When α-quartz silicon dioxide (space group P3221) (+4.5% shear strain between [0001] and [11-20]) is calculated with vdW-DF-C09, the electron band mass is 1.46 m0. Experimentally, SiO2 (amorphous) has an electron mass of 0.5 m_e (film, tunnelling effective mass, thermally grown thin oxide, Fowler-Nordheim tunnelling).

When KMo(SO4)2 (space group P-3) is calculated with r2SCAN+U, the distance to the convex hull is 0.0 meV atom⁻¹ and the crystallographic density Dx is 3.24 g/cm³.

When Ag5Bi2F12 (space group C2/m) is calculated with r2SCAN, the average net Bader charge per Ag atom is 0.84 e, the average net Bader charge per Bi atom is 2.29 e and the average net Bader charge per F atom is -0.73 e.

When holes in CaAl2As2O7 (space group R32) is calculated with r2SCAN + SOC (remark: The holes are so heavy that they may hop rather than move in bands, which the calculation assumes), the peak relaxation-time-normalized power factor at 300 K is 15 ×10¹⁰ W/(m K² s), the peak relaxation-time-normalized power factor at 600 K is 19 ×10¹⁰ W/(m K² s) and the peak relaxation-time-normalized power factor at 900 K is 21 ×10¹⁰ W/(m K² s).

When a Fm-3m Ag(111)/P-3m1 Pd3P2S8(0001) stack is calculated with r2SCAN+rVV10, the shortest film–substrate distance is 2.52 angstrom and the interface dipole is -0.49 eV.

We ran r2SCAN+U on ZnVO3 (space group P-1) and found that its Curie temp. is 18 K, its mean-field ordering temperature is 42 K, its Weiss temperature θW is 42 K, its energy span of the magnon dispersion is 41 meV, its magnon stiffness is 26 meV Å² and its exchange stiffness is 0.15 pJ/m.

When V2MoCr (space group P4/mmm) is calculated with r2SCAN, the V–Cr nearest-neighbor distance is 2.59 angstrom and the V–Mo nearest-neighbor distance is 2.62 angstrom.

We ran r2SCAN on HoCuPb (space group P63mc) and found that its elastic constant C11 is 153 GPa, its elastic constant C12 is 62.6 GPa, its elastic constant C13 is 41.4 GPa, its elastic constant C33 is 125 GPa and its elastic constant C44 is 62.2 GPa.

We ran r2SCAN on MgPd8Al2 (space group Immm) and found that its average Bader volume of Mg is 5.3 Å3, its average Bader volume of Pd is 18.5 Å3 and its average Bader volume of Al is 6.1 Å3.

When n-type carriers in Bi2S6O21 (space group P-1) is calculated with HSE06 + SOC (remark: The electrons are so heavy that they may hop rather than move in bands, which the calculation assumes), the thermopower at 300 K for a doping level of 1e+18 cm⁻³ is -697 uV/K, the thermopower at 300 K for a doping level of 1e+19 cm⁻³ is -498 uV/K, the thermopower at 300 K for a doping level of 1e+20 cm⁻³ is -299 uV/K and the thermopower at 300 K for a doping level of 1e+21 cm⁻³ is -89 uV/K.

When SiS2 (space group P21/c) is calculated with r2SCAN+D4, the interlayer sliding barrier is 1.75 meV Å⁻² and the interlayer slip barrier (harder-to-shear interface if there are two) is 1.75 meV Å⁻².

We ran r2SCAN on La6In5Sn (space group Immm) and found that its average net Bader charge per La atom is 1.20 e, its average net Bader charge per In atom is -1.14 e and its average net Bader charge per Sn atom is -1.50 e.

When CaGaO(BO3) (space group Ccc2) is calculated with GW (G₀W₀@r2SCAN), the computed minimum vertical gap between the valence and conduction bands is 7.21 eV, the quasiparticle renormalization factor Z at the VBM is 0.79, the quasiparticle weight at the conduction band minimum is 0.86, the computed band gap with SOC is 7.12 eV and the computed direct gap Eg,dir with spin-orbit coupling included is 7.21 eV.

We ran r2SCAN on La2PtAu (space group Pmc21) and found that its unscreened intraband plasma energy is 3.14 eV, its lowest of the three principal unscreened plasma energies is 2.91 eV, its lowest plasmon energy is 11.40 eV, its −ε′/ε″ (633 nm) is 0.27, its total solar absorptance of an opaque surface is 44 % and its VLT (10 nm film) is 39 %.

We ran r2SCAN on Zr3Ni4Si4 (space group Immm) and found that its lightness (L*) is 75, its CIELAB a* is 0.00, its CIELAB b* is 2 and its C* (CIELAB color) is 2.

When Ba2GaTaO6 (space group Fm-3m) is calculated with r2SCAN, the clamped-ion dielectric permittivity ε(∞) is 4.49, the ionic permittivity is 23.8, the refractive index n is 2.12, the birefringence Δn is 0.000, the reflectivity below the band gap is 0.129 and the αel is 16.8 Å³ per formula unit.